Calculated properties

With r2SCAN, we obtain for the (111) surface of Cu2MoO4 (Fddd) (ending in half a plane of Cu over CuO3) a surface energy of 0.25 J/m2.

With r2SCAN with HSE06 band edges, we obtain for a Ca-for-C substitution (Ca_C) in 4H-silicon carbide (Wyckoff position 2b at (1/3, 2/3, 0.44), growth conditions that minimize the defect formation energy) a formation energy with Fermi level at valence band top (charge +4) of 6.14 eV, a formation energy with Fermi level at valence band top (charge +3) of 6.54 eV, a formation energy with Fermi level at valence band top (charge +2) of 7.61 eV, a formation energy with Fermi level at valence band top (charge 0) of 11.46 eV, a formation energy with Fermi level at valence band top (charge -1) of 14.21 eV and a formation energy with Fermi level at valence band top (charge -2) of 17.04 eV.

With r2SCAN, we obtain for BaAu2InSn(110) surface (No. 129) (7.3 Å slab) a work function of 3.57 eV.

With revM11, we obtain for ordered Sn0.25Si0.75 (No. 115) a calculated smallest direct gap of 4.933 eV.

With r2SCAN, we obtain for Co2IrSb6 (No. 162) a unscreened plasma energy of free electrons of 3.17 eV, a least unscreened plasma energy over polarisations of 3.08 eV, a lowest plasmon of 17.29 eV, a sunlight absorbed by an opaque piece of 47 %, a daylight through a 10 nm film of 15 % and a width of hyperbolic range of 0.00 eV.

Calculations on CsBe2AcF8 (No. 148) with r2SCAN yield an electrons per atom (filled shells, F 2p) of 5.6 and a band centre from the valence band top (filled shells, F 2p) of -1.88 eV.

Calculations on a Cr-for-As substitution (Cr_As) in Ag3AsSe4 (No. 31) with r2SCAN+rVV10 with HSE06 band edges yield a zero phonon line (hole capture at charge -1) of 0.52 eV, a relaxation energy (hole capture at charge -1) of 0.07 eV, an emission peak if radiative (hole capture at charge -1) of 0.46 eV and an emission width at 300 K (hole capture at charge -1) of 0.14 eV.

Calculations on YNiRhGa2 (No. 119) with r2SCAN yield an electrons per atom (filled shells, Ga 4s) of 1.1, a band centre from the Fermi level (filled shells, Ga 4s) of -7.11 eV, an electrons per atom (filled shells, Ga 4p) of 2.4 and a band centre from the Fermi level (filled shells, Ga 4p) of -2.98 eV.

Calculations on Nb2RhTe6 (No. 12) with r2SCAN+rVV10 yield a nearest neighbours (Rh–Te) of 2.63 Å and a nearest neighbours (Nb–Te) of 2.75 Å.

Calculations on Ni2MnSnO6 (No. 146) (T = 300 K) with r2SCAN+U yield a frequency below which heat is carried (50%) of 75 cm-1 and a frequency below which heat is carried (90%) of 143 cm-1.

Calculations on Cs2BaMgI2Br4 (No. 139) with PBEsol+D3 (remark: doubtful: it includes the strain energy of another functional's geometry) yield an energy of formation of -2.15 eV/atom.

Calculations on MgGaAlO4 (No. 91) (T = 300 K) with r2SCAN yield a frequency below which heat is carried in 100 nm grains (50%) of 122 cm-1 and a frequency below which heat is carried in 100 nm grains (90%) of 307 cm-1.